First-principles data

- RhPt3 in P4/mmm, tetragonal: PBEsol+DMFT electronic heat capacity coefficient 21.972 mJ/(mol K²)
- AuVO2 in R-3m, rhombohedral, under an applied pressure of 15 GPa: PBEsol+DMFT electronic heat capacity coefficient 11.572 mJ/(mol K²)
- CoGe2 in C2/m, (100) surface, 3.6 Å film: PBEsol+DMFT electronic heat capacity coefficient 5.727 mJ/(mol K²)
- MgNi2As in Cmcm, orthorhombic: PBEsol+DMFT electronic heat capacity coefficient 5.464 mJ/(mol K²)
- RuAl4Ni5 in P3m1, trigonal: PBEsol+DMFT electronic heat capacity coefficient 43.05 mJ/(mol K²)
- MoWO5 in Amm2, orthorhombic: PBEsol+DMFT electronic heat capacity coefficient 8.911 mJ/(mol K²)
- VGe2 in P6222, +1% biaxial strain in the (0001) plane: PBEsol+DMFT electronic heat capacity coefficient 8.088 mJ/(mol K²)
- MoAu5 in Cmmm, orthorhombic, at the lattice parameters of MoRh5: PBEsol+DMFT electronic heat capacity coefficient 25.746 mJ/(mol K²)
- hexagonal CoS: PBEsol+DMFT electronic heat capacity coefficient 3.872 mJ/(mol K²)
- Ta3NbO5 in Cm, on the lattice of Ta3NbN5: PBEsol+DMFT electronic heat capacity coefficient 7.695 mJ/(mol K²)
- HfRuIrIn in F-43m, cubic: PBEsol+DMFT electronic heat capacity coefficient 1.028 mJ/(mol K²)
- Ti2Co3Al2 in R3m, rhombohedral: PBEsol+DMFT electronic heat capacity coefficient 40.866 mJ/(mol K²)
- Pt3PdNi4 in Pmm2, orthorhombic: PBEsol+DMFT electronic heat capacity coefficient 77.256 mJ/(mol K²)
- SnTi2O in Cmmm: PBEsol+DMFT electronic heat capacity coefficient 4.204 mJ/(mol K²)
- CoPt6Ni5 in Cmmm, orthorhombic: PBEsol+DMFT electronic heat capacity coefficient 98.62 mJ/(mol K²)
- V2W7 in P-3m1, trigonal: PBEsol+DMFT electronic heat capacity coefficient 8.172 mJ/(mol K²)
- RuAl5 in P4/mmm, tetragonal: PBEsol+DMFT electronic heat capacity coefficient 4.122 mJ/(mol K²)
- B2 VRu in Pm-3m, cubic: PBEsol+DMFT electronic heat capacity coefficient 9.964 mJ/(mol K²)
- NbVAu2 in P4/mmm, tetragonal, (110) plane strained biaxially by +0.75%: PBEsol+DMFT electronic heat capacity coefficient 17.020 mJ/(mol K²)
- NbMo2Se4Te2 in P-6m2, +0.8% uniaxial strain along [11-20]: PBEsol+DMFT electronic heat capacity coefficient 21.474 mJ/(mol K²)
- WRu4Al3 in I4/mmm: PBEsol+DMFT electronic heat capacity coefficient 5.712 mJ/(mol K²)
- Hf8Cr in I4/mmm, tetragonal: PBEsol+DMFT electronic heat capacity coefficient 39.249 mJ/(mol K²)
- AlNb2B6 in P6/mmm, hexagonal: PBEsol+DMFT electronic heat capacity coefficient 5.355 mJ/(mol K²)
- ScTi5W2Zn4 in I4/mmm, tetragonal: PBEsol+DMFT electronic heat capacity coefficient 36.95 mJ/(mol K²)